compound; symmetry; case; functional; remark; E_f [eV per atom]
Cs2Al2O(PO4)2; P-1; -; r2SCAN meta-GGA; -; -2.79
AgTe; C2/m; -; r2SCAN+rVV10; -; 0.05
LaOs4Sb12; Im-3; -; r2SCAN meta-GGA; -; -0.26
BaNiSe₂O₆; Pnma, no. 62; -; r2SCAN+U; -; -1.63
Ga₄NP₂Sb; Pmm2, no. 25; -; PET-MAD-S 1.6 (machine-learned potential); -; -0.23
Ba6Rh2PtAg; R3; -; r2SCAN meta-GGA; -; -0.31
SnHgAg₂S₂Se₂; Cm, no. 8; -; TM; -; -0.17
Hg₃Se₂Te; P31m, no. 157; -; GGA-PBEsol; -; -0.17
Ba3SrZn3H14; P31m; -; r2SCAN meta-GGA; -; -0.35
AlFe₆Nb₅; Immm, no. 71; -; r2SCAN meta-GGA; -; -0.01
TiLaNO₂; I2₁2₁2₁, no. 24; -; MACE-MPA-0+D3(BJ) (machine-learned potential); -; -2.92
ThGe; Fm-3m; -; r2SCAN meta-GGA; -; -0.92
WSn₂MgO₆; R3, no. 146; -; HSE06 hybrid DFT; doubtful; -1.82
zircon VScO₄; -; -; r2SCAN meta-GGA; -; -3.17
Ag₃ZrMg₂; P4/mmm, no. 123; -; r2SCAN meta-GGA; -; -0.14
Pu₂AgRb₃O₉; P-3m1, no. 164; -; r2SCAN+U; -; -2.05
Ga₄CdSb₄Se; R3m, no. 160; -; HSE06 hybrid DFT; -; -0.34
Cd₂Si₂P₃Sb; C2, no. 5; -; MACE-MPA-0 (machine-learned potential); -; -0.13
Cr₃Sr₅F₁₉; P1, no. 1; -; r2SCAN+U; -; -3.69
Zn₂NiLa₃; Pnma, no. 62; -; r2SCAN meta-GGA; -; -0.30
SnLa₄PSe₂; P2/m, no. 10; -; r2SCAN+rVV10; -; -1.83
Nb2SSeTe2; P3m1; P3m1 order with 20% unlike pairs; rVV10; -; -0.66
In₆PAs₄Sb; Pmm2, no. 25; -; r2SCAN meta-GGA; -; -0.35
CdMgSeS; I4₁md, no. 109; -; DFT-LDA; doubtful: it includes the strain energy of another functional's geometry; -0.95
Al₃ScInN₅; R3m, no. 160; -; optB88-vdW; doubtful: it includes the strain energy of another functional's geometry; -1.43
SrEuCu2S2F2; P4mm; -; r2SCAN meta-GGA; -; -2.28
WTa2S4Se2; P3m1; -; r2SCAN meta-GGA; doubtful: it includes the strain energy of another functional's geometry; -0.99
LaRb₂CsF₆; C2/m, no. 12; -; r2SCAN meta-GGA; -; -3.49
gamma-Mg₂GeO₄; -; -; r2SCAN meta-GGA; -; -2.57
Al₂FeTa₃C; Fd-3m, no. 227; -; r2SCAN meta-GGA; -; -0.55
Pd₂Rh₂Sr₅Ge₄H₅F; I-4m2, no. 119; -; r2SCAN meta-GGA; -; -0.97
IrSbS₄; C2/m, no. 12; -; r2SCAN+rVV10; -; -0.43